First-principles data

Calculations on BSeF (space group #160) (T = 600 K) with r2SCAN+rVV10 yield a κ-weighted median phonon group velocity for transport along the most conductive direction of 3.1 km/s.
Calculations on CsPt(SO₄)₂ (space group #2) (T = 300 K) with r2SCAN meta-GGA yield a median speed of the phonons responsible for heat conduction along the hardest heat-flow direction of 0.80 km/s.
With r2SCAN meta-GGA, we obtain for Y₂AgZnAs₂O₂ (space group #115) (T = 300 K) a median speed of the phonons responsible for heat conduction along the hardest heat-flow direction of 1.9 km/s and a median phonon lifetime (heat-carrying modes, minimum-κ direction) of 30 ps.
Calculations on potassium arsenite (space group #57) (T = 300 K) with r2SCAN meta-GGA yield a κ-weighted median phonon group velocity for transport along the most conductive direction of 2.6 km/s and a median lifetime of heat-carrying phonons along the direction of highest thermal conductivity of 3.3 ps.
Calculations on β1-potassium hexafluorouranate(IV) (T = 300 K) with r2SCAN+U yield a median speed of the phonons responsible for heat conduction along the hardest heat-flow direction of 1.6 km/s and a median phonon lifetime (heat-carrying modes, minimum-κ direction) of 7.1 ps.
With r2SCAN meta-GGA, we obtain for CuSbO₃F (space group #2) (T = 300 K) a median speed of the phonons responsible for heat conduction along the hardest heat-flow direction of 1.6 km/s and a median phonon lifetime (heat-carrying modes, minimum-κ direction) of 12 ps.
Calculations on IrAsS₄ (space group #12) (T = 300 K) with r2SCAN+rVV10 yield a median speed of the phonons responsible for heat conduction along the hardest heat-flow direction of 1.1 km/s and a median phonon lifetime (heat-carrying modes, minimum-κ direction) of 84 ps.
Calculations on LaInTe₂ (space group #38) (T = 300 K) with r2SCAN+rVV10 yield a κ-weighted median phonon group velocity for transport along the most conductive direction of 1.4 km/s and a median lifetime of heat-carrying phonons along the direction of highest thermal conductivity of 3.7 ps.
With r2SCAN+rVV10, we obtain for KAlH4P4O14 (space group P-1) (at 300 K) a median speed of the phonons responsible for heat conduction along the hardest heat-flow direction of 1.7 km/s.
Calculations on ZnTeO₄ (space group #15) (T = 600 K) with r2SCAN meta-GGA yield a median speed of the phonons responsible for heat conduction along the hardest heat-flow direction of 1.8 km/s and a median phonon lifetime (heat-carrying modes, minimum-κ direction) of 3.9 ps.
With r2SCAN+rVV10, we obtain for fibrous red phosphorus (space group #2) (T = 600 K) a median speed of the phonons responsible for heat conduction along the hardest heat-flow direction of 1.1 km/s and a median phonon lifetime (heat-carrying modes, minimum-κ direction) of 11 ps.
Calculations on SrBiSbO₆ (space group #163) (T = 300 K) with r2SCAN meta-GGA yield a median speed of the phonons responsible for heat conduction along the hardest heat-flow direction of 1.5 km/s and a median phonon lifetime (heat-carrying modes, minimum-κ direction) of 18 ps.